Calculated properties

r2SCAN+rVV10 run on amorphous Hf58Sr42 oxide (remark: a learned potential made the glass) finished: Cahill–Pohl κ_min at 300 K = 0.74 W/m·K, high-temperature minimum thermal conductivity (Cahill model) = 0.80 W/m·K, vL = 4.28 km/s, S-wave velocity = 2.22 km/s
r2SCAN+rVV10 run on amorphous Si62Al31B7 oxide (remark: a learned potential made the glass) finished: Cahill–Pohl κ_min at 300 K = 1.1 W/m·K, high-temperature minimum thermal conductivity (Cahill model) = 1.2 W/m·K, vL = 5.92 km/s, S-wave velocity = 3.54 km/s
r2SCAN+rVV10 run on a-As0.45Te0.29Se0.26 (remark: a learned potential made the glass; its conductivities tend to be high) finished: Cahill–Pohl κ_min at 300 K = 0.26 W/m·K, high-temperature minimum thermal conductivity (Cahill model) = 0.26 W/m·K, vL = 2.24 km/s, S-wave velocity = 1.18 km/s
r2SCAN+rVV10 run on a-La0.72Al0.28Ox (remark: a learned potential made the glass) finished: Cahill–Pohl κ_min at 300 K = 0.76 W/m·K, high-temperature minimum thermal conductivity (Cahill model) = 0.83 W/m·K, vL = 4.67 km/s, S-wave velocity = 2.31 km/s
r2SCAN+rVV10 run on a-Si0.41B0.29Ca0.16Y0.14O1.63 (remark: a learned potential made the glass) finished: Cahill–Pohl κ_min at 300 K = 1.0 W/m·K, high-temperature minimum thermal conductivity (Cahill model) = 1.2 W/m·K, vL = 5.54 km/s, S-wave velocity = 3.05 km/s
r2SCAN+rVV10 run on a-Te0.29As0.27S0.27Se0.17 (remark: a learned potential made the glass; its conductivities tend to be high) finished: Cahill–Pohl κ_min at 300 K = 0.26 W/m·K, high-temperature minimum thermal conductivity (Cahill model) = 0.27 W/m·K, vL = 2.21 km/s, S-wave velocity = 1.21 km/s
r2SCAN+rVV10 run on amorphous hafnium aluminum oxynitride (Hf0.57Al0.43O1.254N0.354) (remark: a learned potential made the glass) finished: Cahill–Pohl κ_min at 300 K = 1.0 W/m·K, high-temperature minimum thermal conductivity (Cahill model) = 1.2 W/m·K, vL = 5.36 km/s, S-wave velocity = 2.85 km/s
r2SCAN+rVV10 run on amorphous Sb50Se25Te25 (remark: a learned potential made the glass; its conductivities tend to be high) finished: Cahill–Pohl κ_min at 300 K = 0.25 W/m·K, high-temperature minimum thermal conductivity (Cahill model) = 0.25 W/m·K, vL = 2.24 km/s, S-wave velocity = 1.19 km/s